Computed values

Task: estimate the r2SCAN+rVV10 result for CsN$_2$F (space group C2/m).
Answer: volume 23.8 Å³/atom

Task: estimate the r2SCAN+rVV10 result for the (0 1 0) surface plane of Rb$_2$Se$_3$ (space group Cmc2$_1$) (Se-terminated, with 2 Se beneath).
Answer: outer atoms move out from slab middle (Se) 0.07 Å

Task: estimate the PET-OMAD-S (machine-learned potential) result for ordered Mg$_{0.2}$Cd$_{0.8}$Se (space group R3m) (biaxially strained by -1.2% in the (0001) plane).
Answer: lowest optical phonon at the zone centre (negative if imaginary) 22.23 cm⁻¹

Q: What does HISS give for CdCu5As2S6Se2 (space group P1) (middle pair) (remark: doubtful: it includes the strain energy of another functional's geometry)?
A: The interaction energy of the pair (negative for attraction) is -0.288 eV.

Task: estimate the r²SCAN result for LiIr (space group P$\bar{6}$m2).
Answer: field gradient Vzz (Li) -0.26 ×10²¹ V/m², field gradient's asymmetry (Li) 0.00, quadrupole coupling size (Li) 0.256 MHz and highest NQR line (Li) 0.128 MHz

Q: What does LDA give for AgAuNiSn (space group P3m1) (under 10 GPa)?
A: The density of states within about 0.2 eV of the Fermi level is 0.393 states/eV per atom.

Task: estimate the r²SCAN result for the (0001) surface plane of KNaThF$_6$ (space group P$\bar{3}$) (K-terminated, with 3 F beneath).
Answer: tensile surface stress averaged over directions 0.0 N/m

Task: estimate the r²SCAN result for Sr$_2$PtAlO$_6$ (space group P$\bar{1}$) (remark: may be too low, without LO-TO splitting).
Answer: highest phonon frequency 798 cm-1

Q: What does r²SCAN give for the 99Ru Mössbauer spectrum of Ba4YRu3O12 (space group Cm)?
A: The mean isomer shift against Ru metal is -0.11 mm/s.

Q: What does r2SCAN+rVV10 give for BiCuP2Se6 (space group R-3)?
A: The vibrational free energy (50 K) is 31 meV/atom, the vibrational free energy (100 K) is 25 meV/atom, the vibrational free energy (200 K) is 1 meV/atom, the vibrational free energy (298 K) is -33 meV/atom, the vibrational free energy (600 K) is -180 meV/atom and the vibrational free energy (1000 K) is -433 meV/atom.

Q: What does r²SCAN give for GaAl$_2$As$_3$ (space group Cc) (remark: signs depend on the cell's orientation)?
A: The ions' part of the Pockels coefficient (r33) is -0.74 pm/V, the ions' part of the Pockels coefficient (r21) is -0.52 pm/V, the ions' part of the Pockels coefficient (r62) is -0.52 pm/V, the ions' part of the Pockels coefficient (r11) is 0.53 pm/V, the ions' part of the Pockels coefficient (r42) is 0.37 pm/V and the ions' part of the Pockels coefficient (r51) is 0.37 pm/V.

Q: What does HSE06 give for SrFeTi(PO$_4$)$_3$ (space group R3c)?
A: The computed band gap is 4.05 eV.